Simulation summary

- CaPdP (P63/mmc): MS-B86bl unit cell volume 122.1 Å³, number of atoms in the cell 6
- O6PbSbTa (F-43m, no. 216): LAK unit cell volume (Z = 4) 499.5 Å³
- diamond-cubic Ge (Fd-3m): r²SCAN+D3(BJ) unit cell volume 180.7 Å³, number of atoms in the cell 8, volume per atom 22.59 Å³
- Cr2O5Ti (Cmcm, no. 63): r²SCAN+U unit cell volume (Z = 4) 353.6 Å³
- Bi3CdCsMg3 (Pmm2, no. 25): r²SCAN unit cell volume 271.4 Å³, number of formula units Z 1
- O12Pb2Y5 (C2/m, no. 12): BEEF-vdW unit cell volume (38 atoms) 559.2 Å³
- CBr3F (tribromofluoromethane) (Pnma, no. 62): HSE06+D3 unit cell volume (20 atoms) 522.0 Å³
- eta-AuSn4 (Ccce, no. 68): GGA-PBEsol unit cell volume (20 atoms) 496.7 Å³
- Ni7Pd2 (P-31m): EAM (force field) unit cell volume 107.3 Å³, number of atoms in the cell 9, volume per atom 11.92 Å³
- NbPd7 (I4/mmm, no. 139): PET-MAD-S 1.6 (machine-learned potential) unit cell volume (Z = 2) 242.9 Å³, volume per atom 15.18 Å³
- hexagonal zinc telluride (P63mc, no. 186): RPBE unit cell volume (Z = 2) 122.4 Å³
- TiF3 (titanium(III) fluoride) (Pm-3m, no. 221): SevenNet-l3i5 (machine-learned potential) unit cell volume 61.58 Å³, number of atoms in the cell 4, volume per atom 15.40 Å³
- ClCuH3O3Zn (P21/m, no. 11): r²SCAN+rVV10 unit cell volume (Z = 2) 195.8 Å³
- AlAs2B (R3m, no. 160): GGA-PBE unit cell volume (hexagonal axes) 224.4 Å³, number of atoms in the cell 12
- Ca2MoNi3P4 (P-4m2, no. 115): r²SCAN unit cell volume 150.4 Å³, number of formula units Z 1, volume per atom 15.04 Å³
- N4TaZr4 (I4/m, no. 87): PET-MAD-S 1.6 (machine-learned potential) unit cell volume 234.1 Å³, number of atoms in the cell 18, volume per atom 13.00 Å³
- AgCu4Y (F-43m, no. 216): HSE unit cell volume 368.9 Å³, number of formula units Z 4
- Br6LiNaZn2 (C2/c, no. 15): r²SCAN+rVV10 unit cell volume 1072 Å³, number of formula units Z 4
- La3Au2Si4 (C2/m): r²SCAN unit cell volume 410.8 Å³, number of formula units Z 2, volume per atom 22.82 Å³
- MoO4Sn2 (P42/m, no. 84): HSE06+D3 unit cell volume 414.7 Å³, number of formula units Z 4, volume per atom 14.81 Å³
- Mn3ZnC (Pm-3m): r²SCAN unit cell volume 62.60 Å³, number of atoms in the cell 5, volume per atom 12.52 Å³
- Co2GeSbZr2 (I-42d, no. 122): r²SCAN unit cell volume 425.8 Å³, number of atoms in the cell 24
- Al2As2GaSb (Imm2, no. 44): GGA-PBEsol unit cell volume 297.3 Å³, number of atoms in the cell 12
- ClH2In (P6/mmm, no. 191): GGA-PBEsol unit cell volume 60.33 Å³, number of atoms in the cell 4